Simulation summary

AgF₂₄Hg₆InO₄Si₄ (space group C2) was studied in r2SCAN, where its total magnetic moment equals 0.00 μB/formula unit.
Within r2SCAN+U, MnNbO₄ (space group C2/m) is found to have a total magnetic moment of 0.00 μB/formula unit.
Ba₂Cu₂MnO₂Se₂ (space group I4/mmm) was studied in r2SCAN, where its total magnetic moment equals 0.00 μB/formula unit.
V2CoB2 (space group Immm) was studied in r2SCAN, where its total magnetic moment equals 0.00 μB/formula unit.
Within PBE, Cs₄Sb₂Sr (space group R3̄m) is found to have a total magnetic moment of 0.00 μB/formula unit.
CsNa5Te3 (space group P-3m1) was studied in r2SCAN+rVV10, where its total magnetic moment equals 0.00 μB/formula unit.
MnPt₅ (space group Cmmm) was studied in SCAN+rVV10, where its total magnetic moment equals 5.16 μB/formula unit.
Mn3PtNi4 (space group C2/m) was studied in r2SCAN (remark: another spin order may be lower), where its total magnetic moment equals 14.66 μB/formula unit.